DFT results

1. Ag2 Fe2 Mg1 S5 (Cm), transition: Néel: r²SCAN fit to orders, mean field mean-field Néel temperature T_N from energy mapping 1506 K
2. Al15Ga21N36 doped with calcium: VASP (PBE+U) transition level referenced to the VBM 0.9556 eV, capture barrier for holes 0.104 eV, log₁₀ of the hole capture coefficient Cp -6.41 cm³/s, temperature of the DLTS peak 426 K